Simulation summary

Calculations on CuSO3 in C2/m with r2SCAN+rVV10 yield a distance to the convex hull of 148 meV atom⁻¹, a crystal binding energy relative to isolated atoms of 4.17 eV per atom and a crystallographic density Dx of 3.63 g/cm³. Calculations on the barium sulfide BaS3 in P-421m with r2SCAN and r2SCAN+rVV10 (remark: signs depend on the cell's orientation) yield a linear EO (Pockels) coefficient r41 of 0.81 pm/V and a linear EO (Pockels) coefficient r63 of 0.69 pm/V. Calculations on the Mg-Cu-Zn compound Mg5Cu6Zn in Immm with DFT-r2SCAN yield an E_f of -0.07 eV per atom. With r2SCAN+rVV10, we obtain for the rubidium neodymium selenide RbNdSe2 in R-3m (remark: without LO-TO splitting) a highest-frequency Γ mode without LO–TO splitting of 172 cm^-1. Calculations on Ba2Au2AsSb in P-6m2 with DFT-PBEsol yield a mean atomic volume of 28.4 Å^3/atom. With DFT-r2SCAN, we obtain for the lanthanum iridium germanide La2IrGe3 in Pmm2 a La-5d N(EF) per eV per La atom of 0.52, a La-4f N(EF) per eV per La atom of 0.089, an Ir-5d N(EF) per eV per Ir atom of 0.61, a Ge-4s N(EF) per eV per Ge atom of 0.028 and a Ge-4p N(EF) per eV per Ge atom of 0.31. Calculations on the calcium copper oxide CaCu2O4 in Pbcm with GW (G₀W₀@r2SCAN) yield a computed bandgap energy of 1.94 eV. Calculations on Ba_Cs in cesium praseodymium sulfide CsPrS2 in R-3m with DFT-HSE06 (remark: further charges may be stable; 4f levels left out) yield a (0/+) thermodynamic transition level above the valence band edge of 2.96 eV and a (0/+) thermodynamic transition level below the conduction band edge of 0.04 eV.